| crystal | symmetry | case | functional | volume [Å³ per atom] |
|---|---|---|---|---|
| RuCu2Al3 | P-3m1 | - | r²SCAN+rVV10 | 12.9 |
| Zr4MoGa3 | I4/mcm | - | PBEsol | 18.2 |
| AcCuSb2 | P4/nmm | - | r²SCAN+rVV10 | 26.6 |
| LiSr2PaS5 | Cmc2_1 | - | r²SCAN+rVV10 | 24.0 |
| Pd5Cu4Ge2Sb | P3m1 | - | PBEsol | 14.3 |
| Cu4Zn2Si2S6TeSe | Pm | - | PBEsol | 19.0 |
| CsK3Se2 | P-4m2 | - | r2SCAN | 41.2 |
| Ge4Si5C3 | Cm | pressure: 4 GPa | r2SCAN | 17.8 |
| Cs3Pr2DyS6 | C2/m | - | r²SCAN+rVV10 | 30.4 |
| AgPSF2 | P21/c | - | r2SCAN | 18.1 |
| In7N3As3Sb | Imm2 | - | PET-OMAD-S (machine-learned potential) | 22.7 |
| Cs2CaPu3O12 | P-1 | - | r2SCAN | 18.7 |